DFT results

Within r2SCAN, the (100) surface plane of melilite-type MgSr2Ge2O7 (top layer O, then Sr) is found to have a surface energy of 1.30 J m⁻².